DFT results

MgO3Si in R3c / SevenNet-0+D3(BJ) (machine-learned potential) / cell volume (hexagonal axes): 251.6 Å³ / number of atoms in the cell: 30 / volume per atom: 8.386 Å³
CdPbS3Sn in P3m1 / MS2 / conventional cell volume (6 atoms): 141.0 Å³
Cd2SSe2Zn in P3m1 / r2SCAN / unit cell volume: 123.9 Å³ / number of formula units Z: 1
CCa2Co2Si in Immm / r2SCAN / cell volume: 202.4 Å³ / number of formula units Z: 2 / volume per atom: 16.87 Å³
PbSi2CGe2 in P3m1 / WC / volume of the conventional unit cell: 124.3 Å³ / number of formula units Z: 1
NbS2 in R-3m / LDA / cell volume (hexagonal axes): 166.6 Å³ / number of atoms in the cell: 9
ordered CdTe0.75Se0.25 in P-43m / PET-MAD-S 1.6 (machine-learned potential) / unit cell volume (8 atoms): 268.9 Å³ / volume per atom: 33.62 Å³
Ga4N7Y3 in R3m / HSE06 / unit cell volume (hexagonal axes): 483.8 Å³ / number of formula units Z: 3
GeIr in Pnma / r2SCAN / unit-cell volume: 125.5 Å³ / number of atoms in the cell: 8
half-Heusler MnPdSb in F-43m / CHGNet 0.3.0 (machine-learned potential) / volume of the unit cell: 244.7 Å³ / number of atoms in the cell: 12
As2KMnRu in I-4m2 / PBEsol / volume of the conventional unit cell (Z = 2): 204.1 Å³
MnP-type PdSi in Pnma / r2SCAN / cell volume V: 118.2 Å³ / number of atoms in the cell: 8
AlCuLi2 in F-43m / r2SCAN+rVV10 / unit-cell volume (Z = 4): 215.7 Å³
Ga2Mn in P4/mmm / PET-OMat-S (machine-learned potential) / unit cell volume: 48.37 Å³ / number of atoms in the cell: 3
O12PbSr4Zr3 in Im-3m / r2SCANh / cell volume V: 573.2 Å³ / number of formula units Z: 2
BeO3Ti in R-3c / PBE / cell volume (hexagonal axes): 277.2 Å³ / number of formula units Z: 6 / volume per atom: 9.240 Å³
LaNi in Cmcm / PBE+D3 / unit cell volume: 175.0 Å³ / number of atoms in the cell: 8
BaPt2Sn2 in C2/m / r2SCAN / unit cell volume: 255.9 Å³ / number of formula units Z: 2
Cl6Ni2Pb in P-31m / MACE-MPA-0 (machine-learned potential) / volume of the conventional unit cell: 217.1 Å³ / number of atoms in the cell: 9
double perovskite AlO6Sr2Ta in Fm-3m / SevenNet-0+D3(BJ) (machine-learned potential) / cell volume: 476.6 Å³ / number of formula units Z: 4 / volume per atom: 11.91 Å³
BaCl6Ni in R-3m / PBEsol / unit-cell volume (hexagonal axes): 559.3 Å³ / number of atoms in the cell: 24
S2SeZn3 in P31m / HSE06 / volume of the unit cell: 252.1 Å³ / number of formula units Z: 2 / volume per atom: 21.01 Å³
N4SmTh3 in R-3m / r2SCAN / unit cell volume (hexagonal axes): 408.7 Å³ / number of formula units Z: 3
Ag4BrF3 in Cmmm / r2SCAN / unit cell volume: 269.3 Å³ / number of atoms in the cell: 16